According to r2SCAN meta-GGA, SrCaMg2Al2 (space group Imm2) has a cell volume of 307.6 Å³ and a number of formula units Z of 2.

According to r2SCAN meta-GGA, Sc4V2In3N3 (space group C2/c) has a cell volume (Z = 4) of 758.4 Å³ and a volume per atom of 15.80 Å³.

At the r2SCAN meta-GGA level, Au3In3Sn4Bi2 (space group P3m1) shows a cell volume (12 atoms) of 319.2 Å³.

At the r2SCAN meta-GGA level, MgSeO4 (magnesium selenate) (space group I-4) shows a cell volume (12 atoms) of 222.1 Å³.

At the DFT (PBEsol) level, HfTiAg (space group I4mm) shows a cell volume of 109.2 Å³, a number of formula units Z of 2 and a volume per atom of 18.20 Å³.

According to DFT (PBEsol), Na2Mn2AsSb (space group P4mm) (remark: not the ground state) has a cell volume of 116.4 Å³ and a number of formula units Z of 1.

According to r2SCAN meta-GGA, Ba3Pd2Ga4 (space group P-6m2) has a cell volume of 503.3 Å³ and a number of formula units Z of 2.

According to r2SCAN+rVV10, CaZn2As2 (space group P-3m1) has a cell volume of 102.6 Å³ and a number of formula units Z of 1.

At the r2SCAN meta-GGA level, chalcopyrite zinc germanium arsenide (space group I-42d) shows a cell volume (Z = 4) of 359.3 Å³.

According to HSE06 hybrid DFT, Sn4SiGe3 (space group P3m1) has a cell volume of 226.4 Å³ and a number of atoms in the cell of 8.

At the r2SCAN+rVV10 level, α″-cadmium arsenide shows a cell volume of 1022 Å³ and a number of formula units Z of 8.

According to r2SCAN meta-GGA, Au2InGaO6 (space group C2/c) has a cell volume of 476.8 Å³ and a number of formula units Z of 4.

At the PBE0 level, InAlP2 (space group I-42d) shows a cell volume (16 atoms) of 365.1 Å³ and a volume per atom of 22.82 Å³.

According to r2SCAN+rVV10, K3BiBr6 (space group P21/c) has a cell volume (20 atoms) of 704.0 Å³ and a volume per atom of 35.20 Å³.

According to PET-MAD-S 1.6 (machine-learned potential), MgCd3S2Se2 (space group P3m1) has a cell volume (8 atoms) of 210.8 Å³.

At the r2SCAN meta-GGA level, IrZnIn (space group Pnma) shows a cell volume of 199.8 Å³ and a number of formula units Z of 4.

At the DFT (PBE) level, SnGe7 (space group R3) shows a cell volume (hexagonal axes) of 557.4 Å³ and a number of formula units Z of 3.

According to HSE06 hybrid DFT, Sr4N2FBr (space group R-3m) has a cell volume (hexagonal axes) of 521.8 Å³, a number of formula units Z of 3 and a volume per atom of 21.74 Å³.

At the optB86b-vdW level, Bi4Po2S (space group R-3m) shows a cell volume (hexagonal axes, 21 atoms) of 703.7 Å³.

According to r2SCAN meta-GGA, Hg2GeSe4 (space group I-4) has a cell volume (Z = 2) of 381.5 Å³.

At the r2SCAN meta-GGA level, Y3Mg2Ga (space group C2/m) shows a cell volume (12 atoms) of 307.6 Å³.

According to r2SCAN meta-GGA, CsRb2 (space group P-3m1) has a cell volume (Z = 1) of 308.7 Å³.

At the PET-OMat-S (machine-learned potential) level, Mg2Cd2S3Te (space group Cmmm) shows a cell volume (16 atoms) of 347.2 Å³.

At the DFT (PBEsol) level, Mo3CuAl2 (space group P2/m) shows a cell volume (Z = 1) of 86.59 Å³.

According to r2SCAN+rVV10, Y2MgTe4 (space group Fd-3m) has a cell volume of 1949 Å³ and a number of atoms in the cell of 56.

At the DFT (PBEsol) level, Pt2SiO4 (space group Fd-3m) shows a cell volume of 632.8 Å³ and a number of formula units Z of 8.

According to PET-OMat-S (machine-learned potential), BaGa4Ge3 (space group P4/mmm) has a cell volume (8 atoms) of 182.5 Å³.

At the r2SCAN meta-GGA level, CaZn3O4 (space group R3m) shows a cell volume (hexagonal axes, Z = 3) of 313.5 Å³.

According to rev-vdW-DF2, GeSb2Se4 (space group R3m) has a cell volume (hexagonal axes) of 545.8 Å³ and a number of atoms in the cell of 21.

At the PET-OMat-S+D3(BJ) (machine-learned potential) level, In4AlAs5 (space group I-4m2) shows a cell volume (20 atoms) of 545.9 Å³.

According to r2SCAN+rVV10, TlInGe2Se6 (space group P1) has a cell volume (Z = 1) of 279.6 Å³.

At the r2SCAN meta-GGA level, AgCoIn2Bi2 (space group F222) shows a cell volume (24 atoms) of 555.1 Å³.